First-principles data

Within PET-OMat-S (machine-learned potential), MgScCu<sub>2</sub>Ag<sub>2</sub> [No. 44] is found to have a transverse speed of sound in a polycrystal of 2.231 km/s and an elastic Debye temperature of 289.0 K.
CoRhIn<sub>2</sub>O<sub>8</sub> [No. 2] was studied in PBEsol (remark: doubtful), where its transverse speed of sound in a polycrystal equals 3.325 km/s and its elastic Debye temperature equals 496.6 K.